A Nb-on-Cu antisite in CuNbO3 (#12) (4g site at (0, 0.15, 0)) was studied in r2SCAN with HSE06 band edges (remark: further charges may be stable), where its free-to-bound emission linewidth at 300 K (hole capture in charge state +2) equals 0.39 eV.